ZrTi2Se6 [No. 148] ((0001) biaxial strain, ε = +1.5%) was studied in rVV10, where its lowest optical phonon at the zone centre (negative if imaginary) equals 64.20 cm⁻¹. K4SnO3 [Pbca] was studied in r2SCAN, where its computed least direct gap with spin-orbit coupling equals 2.57 eV.